Computed values

| compound | space group | system | method | remark | result | lab value |
|---|---|---|---|---|---|---|
| RbO3Br | R3m | +1% biaxial strain in the (0001) plane | DFT-PBEsol | without LO-TO splitting | ω_max(Γ) 772 cm^-1 | - |
| Ni4Pt2P | P4/mmm | - | a learned potential, which relaxed it where DFT didn't | - | equilibrium volume predicted by a machine-learned interatomic potential 12.44 Å3/atom; formation energy from geometry optimization with a machine learning interatomic potential alone -0.269 eV per atom; ML-potential energy above competing phases at the potential's own optimised structure 64 meV atom⁻¹ | - |
| B2O3 | Cc | - | DFT-HSE06 | - | calculated VBM–CBM gap 7.73 eV | B2O3 (α, hexagonal, P3121): band gap = 9.0 eV |
| CsIr4B4 | P42/n | - | DFT-r2SCAN | - | ρ 12.82 g/cm^3; energy relative to competing phases 215 meV atom⁻¹; E_coh per atom 6.06 eV per atom; density of states at the Fermi level 0.31 per eV per atom | - |
| Sc2ON | I4_1/amd | - | phonons alone in PBEsol, at 300 K | - | electron mean free path λ (300 K) 11.1 nm | - |
| Fe2TaVO6 | R3 | - | DFT-r2SCAN | - | calculated VBM–CBM gap 0.48 eV | - |
| CuAl6 | R-3 | - | DFT-PBEsol | - | intrinsic resistivity at 300 K 5.6 uOhm cm | - |
| Y2PtZn | Fm-3m | - | DFT-r2SCAN | - | hyperbolic bandwidth 0.00 eV; C* 17; CIE L* 67; CIE a* 13; b* 11; lowest plasma energy Ep over electric-field directions 4.13 eV | - |
| ScCo4P2 | P4_2/mnm | - | DFT-r2SCAN | - | total magnetic moment per atom 0.00 μB/atom | - |
| 2H-SnS2 | - | two-dimensional (2D) nanosheet, 4 layers | PET-MAD-S 1.6+D3(BJ) (machine-learned potential) | - | energy of cleavage 0.34 J m⁻² | - |
| CsVF3 | P6_3/mmc | - | r2SCAN+U+rVV10 | - | ρ 4.53 g/cm^3; energy relative to competing phases 47 meV atom⁻¹ | - |
| 2H-TaS2 | P63/mmc | sheet, 3 layers | PBE+D3(BJ) | - | energy of cleavage 0.55 J m⁻² | - |